Computed values

| Compound | Space group | Method | Unit-cell volume (hexagonal axes) [Å³] | Number of atoms in the cell |
|---|---|---|---|---|
| Sr2ScTaO6 | R-3 | SevenNet-0+D3(BJ) (machine-learned potential) | 396.2 | 30 |